SnSe2 (space group I4/mcm) by optB88-vdW -> conventional cell volume (12 atoms) 315.0 Å³, volume per atom 26.25 Å³
Hf2ZrTiO8 (space group P-42m) by PET-OMAD-S (machine-learned potential) -> conventional cell volume (12 atoms) 127.3 Å³, volume per atom 10.60 Å³
δ-alumina trihydrate by HSE06 -> conventional cell volume 187.9 Å³, number of formula units Z 4, volume per atom 6.710 Å³
Hg2CdZnS4 (space group I-4) by r2SCAN+rVV10 -> conventional cell volume 379.2 Å³, number of atoms in the cell 16
PtGeSSe (space group P4mm) by PBEsol -> conventional cell volume 70.61 Å³, number of formula units Z 1
ZnGa$_2$SiP$_4$ (space group I-42m, No. 121) by r2SCAN -> conventional cell volume (16 atoms) 313.2 Å³
K2La2Ti3O10 (space group I4/mmm) by r2SCAN -> conventional cell volume (34 atoms) 447.8 Å³
RbLiSe (space group P4/nmm, No. 129) by r2SCAN+rVV10 -> conventional cell volume (6 atoms) 155.8 Å³, volume per atom 25.97 Å³
smithsonite (zinc carbonate) by optB88-vdW -> conventional cell volume (hexagonal axes) 287.5 Å³, number of atoms in the cell 30
YSeCl (space group Pmmn) by rVV10 -> conventional cell volume (6 atoms) 173.3 Å³
ZrW3O8 (space group P1) by PBEsol -> conventional cell volume 125.9 Å³, number of formula units Z 1
La9Mg2In (space group P4/mmm) by r2SCAN -> conventional cell volume (Z = 1) 404.5 Å³
zircon (ZrSiO$_4$) by vdW-DF2 -> conventional cell volume 277.7 Å³, number of atoms in the cell 24
Ni$_2$Al (space group P-62m, No. 189) by PBEsol -> conventional cell volume 101.8 Å³, number of formula units Z 3
CuNiO(SO4) (space group C2/c) by r2SCAN+U -> conventional cell volume 347.8 Å³, number of formula units Z 4, volume per atom 10.87 Å³
Cs$_3$Ag$_3$As$_2$ (space group R-3m, No. 166) by OFR2 -> conventional cell volume (hexagonal axes, Z = 3) 767.1 Å³
ZrNbNi (space group P2$_1$/m, No. 11) by r2SCAN -> conventional cell volume 103.2 Å³, number of formula units Z 2
RbLiCrO$_3$ (space group Cmcm, No. 63) by PBE+U -> conventional cell volume (Z = 4) 319.2 Å³
CsBaBr$_3$ (space group I4/mcm, No. 140) by SCAN+rVV10 -> conventional cell volume (20 atoms) 896.2 Å³
ordered LuSc$_3$Sb$_{0.5}$As$_{3.5}$ (space group Imm2, No. 44) by r2SCAN -> conventional cell volume (32 atoms) 697.8 Å³
LaYPo2 (space group P4/mmm) by PBEsol -> conventional cell volume (4 atoms) 131.8 Å³
Mg$_2$Zn$_2$SSe$_3$ (space group Pm, No. 6) by r2SCAN -> conventional cell volume 188.7 Å³, number of formula units Z 1
RbAg$_3$Au$_2$ (space group P6/mmm, No. 191) by r2SCAN -> conventional cell volume 134.5 Å³, number of formula units Z 1
LuTlSSe (space group P-6m2) by LDA -> conventional cell volume 194.2 Å³, number of formula units Z 2